Calculated properties

scheelite O4SrW in I4_1/a, tetragonal, at the r²SCAN equilibrium geometry; an optimally tuned hybrid with spin-orbit coupling; calculated bandgap: 7.1 eV
hexagonal WC(10-11) grown on cubic Mg2Ge(111); r²SCAN+rVV10 (remark: this method failed a lab check: work of separation); ideal work of separation: 2.60 J/m^2
Be in P63/mmc, (11-20) surface; r²SCAN; WF: 4.2 eV [lab value: Be (hcp, P63/mmc): work function 4.98 eV]
KTiPSe5 in C2/m; r²SCAN + spin-orbit coupling (remark: The undoped crystal's own electrons and holes change the coefficient by 10 μV/K or more up to 10¹⁹ per cm³ at 900 K, and the second set's often at heavier doping and lower temperature too. Those values hang on the gap, and on giving electrons and holes the same relaxation time. r2SCAN usually makes a gap too narrow. HSE06 gives these bands a gap of 1.63 eV); intrinsic S at 600 K: -80 uV/K